Q: What does r²SCAN with HSE06 band edges give for Er at the As position (Er_As) in Ga2Al2As2O9 (Pbam, #55) (under the most favorable growth conditions for the defect)?
A: The formation energy E_f of the defect with charge +1 for a Fermi level at the top of the valence band is 0.35 eV, the formation energy E_f of the defect with charge 0 for a Fermi level at the top of the valence band is 1.23 eV, the formation energy E_f of the defect with charge -1 for a Fermi level at the top of the valence band is 5.72 eV and the formation energy E_f of the defect with charge -2 for a Fermi level at the top of the valence band is 9.74 eV.

Q: What does r²SCAN + spin-orbit coupling give for RbMg4Mn6O15 (Im-3m, #229)?
A: The orbital magnetic moment of manganese with spins along the a axis is -0.013 μB.

Q: What does r²SCAN give for Sr4Ir2Ga3 (C2/m, #12)?
A: The N(EF) with SOC is 0.51 per eV per atom.

Q: What does r²SCAN give for V5Si2P (I4/mcm, #140)?
A: The optical reflectivity R at 450 nm is 50 %, the optical reflectivity R at 550 nm is 54 %, the optical reflectivity R at 633 nm is 54 % and the optical reflectivity R at 650 nm is 54 %.

Q: What does r²SCAN + spin-orbit coupling give for BaCu2S2 (I4_1/amd, #141)?
A: The spin splitting of the valence band is 0.00 meV, the spin-splitting parameter α of the valence band is 0.00 eV Å, the CB spin splitting is 0.00 meV and the spin-splitting parameter α of the conduction band is 0.00 eV Å.

Task: estimate the r²SCAN+rVV10 result for yttrium metaborate (I-42d, #122).
Answer: shear elastic modulus 70 GPa and Young's modulus E 185 GPa

Task: estimate the rev-vdW-DF2 result for a nanosheet of HfSeTe (P-3m1, #164) (2 monolayers).
Answer: cleavage energy 0.32 J/m2

Q: What does r²SCAN+rVV10 give for TbAl3Cl12 (P3_112, #151)?
A: The Tb 5d PDOS per atom integrated over occupied states is 1.6, the Al 3p PDOS per atom integrated over occupied states is 1.4, the Cl 3p PDOS per atom integrated over occupied states is 5.4 and the band center ε_3p − E_VBM of occupied Cl states is -1.83 eV.

Q: What does r²SCAN+rVV10 give for Rb4PaNp3S8 (R-3m)?
A: The ωp is 0.83 eV, the RMS Fermi velocity is 1.68 ×10⁵ m/s, the ρλ is 128 ×10⁻¹⁶ Ω m², the lowest plasma frequency ωp is 0.81 eV, the largest intraband plasma frequency is 0.88 eV and the product of resistivity and electron mean free path along the most favourable axis is 124 ×10⁻¹⁶ Ω m².

Q: What does PBEsol give for RbAu3Si (R3m, #160) (+1% biaxial strain parallel to (11-20))?
A: The frequency of the lowest Γ-point optical mode (negative values denote imaginary frequencies) is 15.22 1/cm.

Task: estimate the r²SCAN result for the (100) surface of Tb3InN (Pm-3m) (ending in Tb2N over TbIn).
Answer: E_vac − EF 3.15 eV

Q: What does r²SCAN give for InGa3Al (C2/m, #12)?
A: The minimum Ga–Al interatomic distance is 2.57 Å, the first-neighbor distance r(Ga–Ga) is 2.58 Å and the first-neighbor distance r(In–In) is 3.07 Å.

Q: What does r²SCAN give for rock-salt zirconium(III) nitride (Fm-3m, #225)?
A: The current spin polarization (I_maj − I_min)/(I_maj + I_min) is 0.00 %, the minimum plasma frequency over all directions is 8.93 eV, the max. eigenvalue of the ωp tensor is 8.93 eV, the ρλ is 6.7 10⁻¹⁶ Ω m², the resistivity–mean free path product along the most favorable axis is 6.7 10⁻¹⁶ Ω m² and the worst-axis ρλ product is 6.7 10⁻¹⁶ Ω m².

Q: What does HSE06 give for CuCrZrS4 (P2/m, #10)?
A: The theoretical min. direct gap is 0.76 eV.

Q: What does r²SCAN+U+rVV10 give for CuFeBr3Cl (P1)?
A: The volume per atom is 26.8 A^3/atom.

Task: estimate the r²SCAN result for Sc3Pd12In (P4/mmm).
Answer: average net Bader charge per Sc atom 1.66 e, average net Bader charge per Pd atom -0.49 e and average net Bader charge per In atom 0.83 e